Simulation summary

HSE06+D3 gives monoclinic Sn₂Pt₃SSe₉ (Cm) a calculated smallest direct gap of 1.297 eV.